First-principles data

- NaBN₂H₆ (sodium hydrazinidoborane) [P2₁/c]: DFT-r2SCAN bulk modulus K 17 GPa
- Ni₂TeSe [Amm2]: DFT-r2SCAN partial DOS of Ni 3d states at E_F per eV and Ni atom 0.60, partial DOS of Te 5s states at E_F per eV and Te atom 0.021, partial DOS of Te 5p states at E_F per eV and Te atom 0.40, partial DOS of Se 4p states at E_F per eV and Se atom 0.32
- Ca₂GaTcO₆ [P2₁/c]: DFT-r2SCAN plasma energy 0.63 eV, rms band velocity at the Fermi level 0.99 ×10⁵ m/s, resistivity–mean free path product (ρλ) 128 ×10⁻¹⁶ Ω m², ω_p,min 0.45 eV, ω_p,max 0.71 eV, best-axis ρλ 103 ×10⁻¹⁶ Ω m²
- Sr₃Ag₂ [R3̄]: DFT-r2SCAN average volume of strontium atoms by Bader partitioning 28.0 Å^3, average volume of silver atoms by Bader partitioning 47.5 Å^3
- FrEuMo₂O₈ [P3̄m1]: r2SCAN+U electron effective mass m* 10.00 m0
- melt-quenched amorphous S₀.₇₄As₀.₂₆: r2SCAN+rVV10 (remark: a learned potential made the glass; its conductivities tend to be high) Cahill-Pohl lower limit to the thermal conductivity at 300 K 0.32 W/(m K), high-temperature limit of the Cahill-Pohl minimum thermal conductivity 0.33 W/(m K), longitudinal sound velocity 2.56 km s⁻¹, shear wave speed 1.36 km s⁻¹
- InRuO₃ [Pnma]: r2SCAN+rVV10 net magnetization 0.20 Bohr magnetons per atom
- ZnMoN₂ [P6₃/mmc], (112̄0) surface, 7.2 Å film: DFT-HSE06 E_vac − E_VBM 4.23 eV
- Rb₂AgBrCl₆ [I4/mmm]: r2SCAN+rVV10 shifted to the HSE06 gap direct absorption edge (α = 10 μm⁻¹) 1.01 eV, direct optical absorption coefficient α at λ = 589 nm 42 per μm, ideal solar cell efficiency η (thickness L = 0.5 μm, direct absorption) 23.2 %
- Ba₂Mn₂TiSi₂O₉(PO₄) [P1̄]: r2SCAN+U C45 -0.7 GPa, C46 6.9 GPa, C56 10.2 GPa
- AgCrTe₂ [R3m]: DFT-HSE06 m_e* (lightest direction) 0.70 m0, conduction-band effective mass along the heaviest axis 2.3 m0, m*_DOS (electrons) 3.5 m0, CB effective density of states at 300 K 1.6e+20 cm⁻³, effective mass of holes 0.48 m0, smallest principal hole effective mass 0.37 m0
- HgBi₂ [P3̄m1], (0001) surface: DFT-PBEsol surface energy per unit area 0.38 J m⁻²
- Na₂Mn₂PdO₆ [C2/m]: r2SCAN+U minimum manganese–oxygen bond distance d_min 1.91 Å, minimum palladium–oxygen bond distance d_min 2.01 Å, minimum sodium–oxygen bond distance d_min 2.34 Å
- P63/mmc Ti2AlN(0001) on P212121 BaSiO3(001): r2SCAN+rVV10 with HSE06 band edges (remark: this method failed a lab check: a barrier's change between two metals on one substrate) n-type Schottky barrier 1.20 eV, p-type Schottky barrier 5.26 eV
- SrMg₂Ga [Cmcm]: DFT-r2SCAN E_f -0.28 eV per atom
- MnIn₂TiO₆ [R3], at 300 K: r2SCAN+U intragranular κ_lat along the a axis (grain size 100 nm) 4.4 W/(m K), phonon thermal conductivity in the b direction inside one 100 nm grain 4.4 W/(m K), single-grain lattice thermal conductivity κ_l (c axis, 100 nm grain) 4.1 W/(m K)
- MgV₂O₂F₈ [C2/m], -2% biaxial strain in the (001) plane: PET-OMAD-S+D3(BJ) (machine-learned potential) mean atomic volume 13.6 Å³/atom
- Cr₃TiTe₈ [R3̄m]: r2SCAN+rVV10 calculated monolayer energy gap 0.00 eV
- Hf2TiO6 [P42/mnm], at 600 K: DFT-r2SCAN intragranular κ_lat along the a axis (grain size 100 nm) 2.9 W/(m K), phonon thermal conductivity in the b direction inside one 100 nm grain 2.9 W/(m K), single-grain lattice thermal conductivity κ_l (c axis, 100 nm grain) 3.3 W/(m K)
- ZnGa₂SiAs₄ [I4̄2m]: DFT-r2SCAN largest ω_LO among the polar modes 392 1/cm
- Ba3PuRe2N8 [P-3m1]: DFT-r2SCAN principal component of the electric field gradient at the rhenium site -4.30 ×10²¹ V/m², Re quadrupolar asymmetry parameter η_Q 0.02, Re quadrupolar coupling constant C_Q (absolute value) 202 MHz, frequency of the uppermost Re NQR line 60.5 MHz
- C₆H₁₂Li₂O₁₂S₂ [P1̄], free carriers (electrons): HSE06 + spin-orbit coupling (remark: The electrons are so heavy that they may hop rather than move in bands, which the calculation assumes) S (300 K, doping 1e+18 cm⁻³) -721 uV/K, S (300 K, doping 1e+19 cm⁻³) -523 uV/K, S (300 K, doping 1e+20 cm⁻³) -325 uV/K, S (300 K, doping 1e+21 cm⁻³) -125 uV/K
- TiRuPt [Amm2]: DFT-r2SCAN E_f -0.72 eV per atom
- Ni₃Pd₂ [R3̄m]: DFT-r2SCAN max. atomic moment 1.05 μ_B, magnetization 0.57 T, absolute value of the spin polarization at E_F 61 %